r²SCAN run on Fe2IrPt9 (P4/mmm) finished: bulk modulus = 262 GPa
r²SCAN+rVV10 run on Sr6P2NCl3 (C2/m) finished: energy above hull = 38 meV/atom, cohesive energy = 4.16 eV/atom, density = 3.58 g/cm³